DFT results

Compound	System	Functional	Lowest Γ-point phonon frequency excluding acoustic modes (imaginary reported as negative) [1/cm]
fct FePt	at 12 GPa	HSE06	184.1